DFT results

Zn<sub>4</sub>Mg<sub>2</sub>Ba<sub>3</sub> (space group C2/m, no. 12) by r²SCAN -> Drude plasma energy ħΩ_p 2.99 eV, RMS Fermi velocity 4.14 ×10⁵ m/s, interconnect figure of merit ρλ 24.9 ×10⁻¹⁶ Ω m², minimum unscreened plasma frequency 1.67 eV, highest plasma frequency ω<sub>p</sub> in any direction 3.74 eV, ρλ product along the best axis 17.5 ×10⁻¹⁶ Ω m²